{"formula": "CaLa5Au6", "sg": "Immm", "xc": "DFT (r2SCAN)", "Ca-site Vzz [×10²¹ V/m²]": -0.28, "EFG asymmetry parameter η at the Ca site": 0.65, "absolute value of the nuclear quadrupole coupling constant of calcium [MHz]": 0.274, "position of the highest-frequency peak in the calcium NQR spectrum [MHz]": 0.056}
{"formula": "monoclinic Ba2SnBiP", "sg": "P21/m", "xc": "r2SCAN+rVV10", "Sn-site Vzz [×10²¹ V/m²]": -14.4, "EFG asymmetry parameter η at the Sn site": 0.56, "Bi-site Vzz [×10²¹ V/m²]": -60.8, "EFG asymmetry parameter η at the Bi site": 0.48, "absolute value of the nuclear quadrupole coupling constant of bismuth [MHz]": 620, "position of the highest-frequency peak in the bismuth NQR spectrum [MHz]": 101}
{"formula": "trigonal Tl2Sn2Si2O7", "sg": "P-3m1", "xc": "DFT (r2SCAN)", "Tl-site Vzz [×10²¹ V/m²]": 4.26, "EFG asymmetry parameter η at the Tl site": 0.00, "Sn-site Vzz [×10²¹ V/m²]": -24.2, "EFG asymmetry parameter η at the Sn site": 0.00, "Si-site Vzz [×10²¹ V/m²]": 2.62, "EFG asymmetry parameter η at the Si site": 0.00}
{"formula": "trigonal Y2GeBr2", "sg": "P-3m1", "xc": "r2SCAN+rVV10", "Br-site Vzz [×10²¹ V/m²]": -2.20, "EFG asymmetry parameter η at the Br site": 0.00, "absolute value of the nuclear quadrupole coupling constant of bromine [MHz]": 16.4, "position of the highest-frequency peak in the bromine NQR spectrum [MHz]": 8.22}
{"formula": "monoclinic Mg8Ir2Bi", "sg": "Cm", "xc": "DFT (r2SCAN)", "Bi-site Vzz [×10²¹ V/m²]": 9.60, "absolute value of the nuclear quadrupole coupling constant of bismuth [MHz]": 97.9, "position of the highest-frequency peak in the bismuth NQR spectrum [MHz]": 16.3}
{"formula": "orthorhombic MgSn2Sb2", "sg": "Cmc21", "xc": "r2SCAN+rVV10", "Mg-site Vzz [×10²¹ V/m²]": 0.37, "EFG asymmetry parameter η at the Mg site": 0.19, "absolute value of the nuclear quadrupole coupling constant of magnesium [MHz]": 1.79, "position of the highest-frequency peak in the magnesium NQR spectrum [MHz]": 0.532}
{"formula": "hexagonal Zr6Al2P", "sg": "P-62m", "xc": "DFT (r2SCAN)", "Al-site Vzz [×10²¹ V/m²]": 2.75, "EFG asymmetry parameter η at the Al site": 0.00, "absolute value of the nuclear quadrupole coupling constant of aluminum [MHz]": 9.74, "position of the highest-frequency peak in the aluminum NQR spectrum [MHz]": 2.92, "P-site Vzz [×10²¹ V/m²]": -2.31, "EFG asymmetry parameter η at the P site": 0.00}
{"formula": "CdMn2SnO6", "sg": "R3", "xc": "r2SCAN+U", "Cd-site Vzz [×10²¹ V/m²]": 6.70, "EFG asymmetry parameter η at the Cd site": 0.00, "Sn-site Vzz [×10²¹ V/m²]": 5.31, "EFG asymmetry parameter η at the Sn site": 0.00}
{"formula": "tetragonal Ce4FeBi2", "sg": "I4/mmm", "xc": "r2SCAN+rVV10", "Fe-site Vzz [×10²¹ V/m²]": -15.4, "EFG asymmetry parameter η at the Fe site": 0.00, "Bi-site Vzz [×10²¹ V/m²]": 3.24, "EFG asymmetry parameter η at the Bi site": 0.00, "absolute value of the nuclear quadrupole coupling constant of bismuth [MHz]": 33.1, "position of the highest-frequency peak in the bismuth NQR spectrum [MHz]": 5.52}
{"formula": "rhombohedral Pt2Te2Se", "sg": "R-3m", "xc": "r2SCAN+rVV10", "Se-site Vzz [×10²¹ V/m²]": -2.27, "EFG asymmetry parameter η at the Se site": 0.00}
{"formula": "rhombohedral Na4Np3TaN8", "sg": "R-3m", "xc": "DFT (r2SCAN)", "Ta-site Vzz [×10²¹ V/m²]": 15.9, "EFG asymmetry parameter η at the Ta site": 0.00, "absolute value of the nuclear quadrupole coupling constant of tantalum [MHz]": 1221, "position of the highest-frequency peak in the tantalum NQR spectrum [MHz]": 262}
{"formula": "Ba2ThCd2Sb4", "sg": "C2/m", "xc": "r2SCAN+rVV10", "Ba-site Vzz [×10²¹ V/m²]": 0.44, "EFG asymmetry parameter η at the Ba site": 0.75, "absolute value of the nuclear quadrupole coupling constant of barium [MHz]": 2.53, "position of the highest-frequency peak in the barium NQR spectrum [MHz]": 1.38, "Th-site Vzz [×10²¹ V/m²]": 13.5, "EFG asymmetry parameter η at the Th site": 0.21}
{"formula": "orthorhombic SrZnAl3", "sg": "Cmcm", "xc": "DFT (r2SCAN)", "Sr-site Vzz [×10²¹ V/m²]": 2.23, "EFG asymmetry parameter η at the Sr site": 0.05, "absolute value of the nuclear quadrupole coupling constant of strontium [MHz]": 16.4, "position of the highest-frequency peak in the strontium NQR spectrum [MHz]": 2.74, "Zn-site Vzz [×10²¹ V/m²]": -3.04, "EFG asymmetry parameter η at the Zn site": 0.11}
{"formula": "cubic Cs2NaZrBr6", "sg": "Fm-3m", "xc": "r2SCAN+rVV10", "Cs-site Vzz [×10²¹ V/m²]": -1.03, "EFG asymmetry parameter η at the Cs site": 0.27, "absolute value of the nuclear quadrupole coupling constant of cesium [MHz]": 0.085, "position of the highest-frequency peak in the cesium NQR spectrum [MHz]": 0.018, "Na-site Vzz [×10²¹ V/m²]": -0.072, "EFG asymmetry parameter η at the Na site": 0.09}
{"formula": "orthorhombic Hf2In3", "sg": "Fdd2", "xc": "DFT (r2SCAN)", "Hf-site Vzz [×10²¹ V/m²]": -11.4, "EFG asymmetry parameter η at the Hf site": 0.44, "absolute value of the nuclear quadrupole coupling constant of hafnium [MHz]": 933, "position of the highest-frequency peak in the hafnium NQR spectrum [MHz]": 196}
{"formula": "C9H7CrNO3", "sg": "P-1", "xc": "r2SCAN+rVV10", "N-site Vzz [×10²¹ V/m²]": -8.55, "EFG asymmetry parameter η at the N site": 0.26, "absolute value of the nuclear quadrupole coupling constant of nitrogen [MHz]": 4.22, "position of the highest-frequency peak in the nitrogen NQR spectrum [MHz]": 3.44, "Cr-site Vzz [×10²¹ V/m²]": 3.66, "EFG asymmetry parameter η at the Cr site": 0.16}
{"formula": "tetragonal LaFeCoAs2", "sg": "I-4m2", "xc": "DFT (r2SCAN)", "La-site Vzz [×10²¹ V/m²]": -1.34, "EFG asymmetry parameter η at the La site": 0.45, "absolute value of the nuclear quadrupole coupling constant of lanthanum [MHz]": 6.66, "position of the highest-frequency peak in the lanthanum NQR spectrum [MHz]": 1.40, "Fe-site Vzz [×10²¹ V/m²]": -3.63, "EFG asymmetry parameter η at the Fe site": 0.87}
{"formula": "monoclinic PtSe2Cl2", "sg": "C2/m", "xc": "r2SCAN+rVV10", "Se-site Vzz [×10²¹ V/m²]": 30.0, "EFG asymmetry parameter η at the Se site": 0.45, "Cl-site Vzz [×10²¹ V/m²]": 27.7, "EFG asymmetry parameter η at the Cl site": 0.09, "absolute value of the nuclear quadrupole coupling constant of chlorine [MHz]": 54.7, "position of the highest-frequency peak in the chlorine NQR spectrum [MHz]": 27.4}
{"formula": "tetragonal BaSrCa2Rh", "sg": "P4/mmm", "xc": "DFT (r2SCAN)", "Sr-site Vzz [×10²¹ V/m²]": -8.61, "EFG asymmetry parameter η at the Sr site": 0.00, "absolute value of the nuclear quadrupole coupling constant of strontium [MHz]": 63.5, "position of the highest-frequency peak in the strontium NQR spectrum [MHz]": 10.6, "Ca-site Vzz [×10²¹ V/m²]": -4.12}
{"formula": "orthorhombic PdSbO4", "sg": "Cmmm", "xc": "DFT (r2SCAN)", "Sb-site Vzz [×10²¹ V/m²]": 12.8, "EFG asymmetry parameter η at the Sb site": 0.85, "absolute value of the nuclear quadrupole coupling constant of antimony [MHz]": 168, "position of the highest-frequency peak in the antimony NQR spectrum [MHz]": 45.7}
{"formula": "tetragonal Mn2FeGe5", "sg": "P-4n2", "xc": "DFT (r2SCAN)", "Fe-site Vzz [×10²¹ V/m²]": 1.90}
{"formula": "rhombohedral V6Mo", "sg": "R-3", "xc": "DFT (r2SCAN)", "V-site Vzz [×10²¹ V/m²]": 0.54, "EFG asymmetry parameter η at the V site": 0.63, "absolute value of the nuclear quadrupole coupling constant of vanadium [MHz]": 0.681, "position of the highest-frequency peak in the vanadium NQR spectrum [MHz]": 0.140, "Mo-site Vzz [×10²¹ V/m²]": -0.38, "EFG asymmetry parameter η at the Mo site": 0.00}
{"formula": "cubic Ba2PdTaO6", "sg": "Fm-3m", "xc": "DFT (r2SCAN)", "Ba-site Vzz [×10²¹ V/m²]": -0.01, "O-site Vzz [×10²¹ V/m²]": 8.70, "EFG asymmetry parameter η at the O site": 0.00, "absolute value of the nuclear quadrupole coupling constant of oxygen [MHz]": 5.38, "position of the highest-frequency peak in the oxygen NQR spectrum [MHz]": 1.61}
{"formula": "hexagonal LuPbH", "sg": "P-6m2", "xc": "DFT (r2SCAN)", "Lu-site Vzz [×10²¹ V/m²]": 16.5, "EFG asymmetry parameter η at the Lu site": 0.00, "absolute value of the nuclear quadrupole coupling constant of lutetium [MHz]": 1391, "position of the highest-frequency peak in the lutetium NQR spectrum [MHz]": 298, "Pb-site Vzz [×10²¹ V/m²]": -72.6, "EFG asymmetry parameter η at the Pb site": 0.00}
{"formula": "orthorhombic Na3Ca2NbO6", "sg": "Fddd", "xc": "DFT (r2SCAN)", "Ca-site Vzz [×10²¹ V/m²]": 2.85, "EFG asymmetry parameter η at the Ca site": 0.18, "absolute value of the nuclear quadrupole coupling constant of calcium [MHz]": 2.81, "position of the highest-frequency peak in the calcium NQR spectrum [MHz]": 0.601, "Nb-site Vzz [×10²¹ V/m²]": -1.55, "EFG asymmetry parameter η at the Nb site": 0.57}
{"formula": "tetragonal CaFeRuAs2", "sg": "I-4m2", "xc": "DFT (r2SCAN)", "Ru-site Vzz [×10²¹ V/m²]": 3.31, "EFG asymmetry parameter η at the Ru site": 0.11, "absolute value of the nuclear quadrupole coupling constant of ruthenium [MHz]": 36.9, "position of the highest-frequency peak in the ruthenium NQR spectrum [MHz]": 11.0, "As-site Vzz [×10²¹ V/m²]": -3.00, "EFG asymmetry parameter η at the As site": 0.90}
{"formula": "BaNiCuP2", "sg": "I-4m2", "xc": "DFT (r2SCAN)", "P-site Vzz [×10²¹ V/m²]": -1.19, "EFG asymmetry parameter η at the P site": 0.98}
{"formula": "tetragonal Y2IrCuC", "sg": "P4/mmm", "xc": "DFT (r2SCAN)", "Y-site Vzz [×10²¹ V/m²]": -14.8, "EFG asymmetry parameter η at the Y site": 0.58, "Cu-site Vzz [×10²¹ V/m²]": -0.84, "EFG asymmetry parameter η at the Cu site": 0.00, "absolute value of the nuclear quadrupole coupling constant of copper [MHz]": 4.47, "position of the highest-frequency peak in the copper NQR spectrum [MHz]": 2.24}
{"formula": "orthorhombic SrPtAl2", "sg": "Cmcm", "xc": "DFT (r2SCAN)", "Sr-site Vzz [×10²¹ V/m²]": -8.03, "EFG asymmetry parameter η at the Sr site": 0.78, "absolute value of the nuclear quadrupole coupling constant of strontium [MHz]": 59.3, "position of the highest-frequency peak in the strontium NQR spectrum [MHz]": 9.37, "Al-site Vzz [×10²¹ V/m²]": 3.24, "EFG asymmetry parameter η at the Al site": 0.02}
{"formula": "rhombohedral PtZn6Ga12", "sg": "R-3", "xc": "DFT (r2SCAN)", "Zn-site Vzz [×10²¹ V/m²]": 3.79, "EFG asymmetry parameter η at the Zn site": 0.58, "absolute value of the nuclear quadrupole coupling constant of zinc [MHz]": 11.2, "position of the highest-frequency peak in the zinc NQR spectrum [MHz]": 3.17}
{"formula": "monoclinic Ag2AtF·H2O", "sg": "P21", "xc": "r2SCAN+rVV10", "O-site Vzz [×10²¹ V/m²]": -9.47, "EFG asymmetry parameter η at the O site": 0.98, "absolute value of the nuclear quadrupole coupling constant of oxygen [MHz]": 5.86, "position of the highest-frequency peak in the oxygen NQR spectrum [MHz]": 1.56, "At-site Vzz [×10²¹ V/m²]": -59.5, "EFG asymmetry parameter η at the At site": 0.73}
{"formula": "trigonal AgCrPuO6", "sg": "P-31c", "xc": "r2SCAN+U", "O-site Vzz [×10²¹ V/m²]": -4.92, "EFG asymmetry parameter η at the O site": 0.34, "absolute value of the nuclear quadrupole coupling constant of oxygen [MHz]": 3.05, "position of the highest-frequency peak in the oxygen NQR spectrum [MHz]": 0.894}